Simulation summary

## Zr$_{6}$As$_{5}$N$_{2}$H$_{2}$ (R-3m)
r²SCAN+D4 results
unit cell volume (hexagonal axes, Z = 3): 756.4 Å³
volume per atom: 16.81 Å³

## Ca$_{4}$Co$_{2}$NiC$_{5}$ (C2/m)
r2SCAN meta-GGA results
unit cell volume: 371.5 Å³
number of atoms in the cell: 24
volume per atom: 15.48 Å³

## Cu$_{5}$Zn$_{2}$Ga (I4/mmm)
MACE-MPA-0 (machine-learned potential) results
unit cell volume (Z = 2): 205.6 Å³

## GdCo$_{4}$B$_{4}$ (P4$_{2}$/nmc)
DFT (PBE) results
unit cell volume (18 atoms): 176.4 Å³